Calculated properties

| crystal | symmetry | functional | N(EF) with SOC [per eV per atom] |
|---|---|---|---|
| Ag2Au4Sb | I4/mmm | r2SCAN | 0.35 |